Simulation summary

antiperovskite Mn3PdN [Pm-3m] | DFT-r2SCAN | electrons per atom (filled shells, Mn 3d) 5.5 | band centre from the Fermi level (filled shells, Mn 3d) -3.32 eV | electrons per atom (filled shells, Pd 4d) 9.4 | band centre from the Fermi level (filled shells, Pd 4d) -3.24 eV | electrons per atom (filled shells, N 2p) 4.4 | band centre from the Fermi level (filled shells, N 2p) -6.17 eV
OsBr6Cl [C2/c] | r²SCAN+rVV10 | net moment 0.0 μB/atom
NbMn2Te6 [C2/m] | rVV10 | lattice constant a 15.05 Å | lattice constant b 3.774 Å | lattice constant c 8.963 Å | density 6.707 g/cm³ | mean distance to the nearest neighbour 2.678 Å | β of the conventional cell 109.6 °
Cs2LiV3F12 [R-3] | r²SCAN+U shifted to the HSE06 gap | onset of direct absorption at 1 per μm 3.34 eV | calculated onset above band gap 0.03 eV | onset of direct absorption at 10 per μm 3.42 eV | direct absorption at 589 nm 0.00 per μm | efficiency of an ideal solar cell 0.5 μm thick by direct absorption 1.3 %
pyrite-type ZnS2, CB electrons | HSE06 + SOC | Seebeck coefficient at 900 K (doping 1e+18 per cm³) -735 μV/K | Seebeck coefficient at 900 K (doping 1e+19 per cm³) -536 μV/K | Seebeck coefficient at 900 K (doping 1e+20 per cm³) -340 μV/K | Seebeck coefficient at 900 K (doping 1e+21 per cm³) -157 μV/K
Sc2MgRh2 [Immm] | DFT-r2SCAN | states at the Fermi level 0.56 per eV per atom
CeIBrF [R3m] | r²SCAN+rVV10 | nearest neighbours (Ce–F) 2.43 Å | nearest neighbours (Br–F) 3.09 Å | nearest neighbours (Ce–I) 3.30 Å
PbSnSTe(0 1 0) surface [P2_1/m], 10.8 Å slab | PET-OMAD-S (machine-learned potential) | surface energy 0.4 J/m2
Mn4NiSi5 [P2_12_12_1] | DFT-r2SCAN | net moment 0.7 μB/atom
MnAl2Se3S [P1] | r²SCAN shifted to the HSE06 gap | refractive index at 589 nm (at 13° from c) 2.34 | refractive index at 589 nm (at 41° from a) 2.36 | refractive index at 589 nm (at 30° from b) 2.37
Ga3BP4 [Pmm2] | DFT-r2SCAN | volume 18 Å³/atom
La4Cu6MnS10 [P-1] | DFT-r2SCAN | net moment 0.0 μB/atom
Fe5Rh [Cmmm] | DFT-r2SCAN | magnetisation 2.34 T | spin polarisation at Fermi level -53 %
AlNb2O6 [P4_2/mnm] | DFT-PBEsol | volume 11 Å³/atom
Rh5Pt [Amm2] | DFT-r2SCAN | magnetisation 0.25 T | spin polarisation at Fermi level 18 %
MnCo4In [F-43m] | DFT-r2SCAN | mean Bader charge (Mn) 0.62 e | mean Bader charge (Co) -0.26 e | mean Bader charge (In) 0.40 e
Mg2Ge3O8 [C2/m], Ge on the Mg site, in the growth regime where the defect forms most readily | r²SCAN with HSE06 band edges (remark: further charges may be stable) | formation energy with Fermi level in mid gap 0.17 eV
Ti3ZrS8 [R-3m] | r²SCAN+D3(BJ) | volume 21 Å³/atom
Pa3Ge [Pm-3m] | DFT-r2SCAN | volume 22 Å³/atom
PdAg [C2/m] | DFT-r2SCAN | volume 16 Å³/atom
Hf5Ru6Sn [Immm] | BEEF-vdW | density of states within about 0.4 eV of the Fermi level 0.216 states/eV per atom
CaNi2Ga [P63/mmc] | DFT-HSE06 | calculated band gap 0.0 eV
MnTa2Se5 [Cmcm] | r²SCAN+rVV10 | plasma frequency 1.90 eV | rms Fermi velocity 3.46 ×10⁵ m/s | resistivity times mean free path 52.3 ×10⁻¹⁶ Ω m² | lowest plasma frequency 0.59 eV | highest plasma frequency 2.68 eV | resistivity times mean free path along best axis 28.3 ×10⁻¹⁶ Ω m²
Pa2NiC2 [I4/mmm] | DFT-r2SCAN | field gradient Vzz (Ni) -6.33 ×10²¹ V/m² | field gradient's asymmetry (Ni) 0.00 | quadrupole coupling size (Ni) 24.8 MHz | highest NQR line (Ni) 12.4 MHz | field gradient Vzz (C) 0.05 ×10²¹ V/m² | field gradient's asymmetry (C) 0.00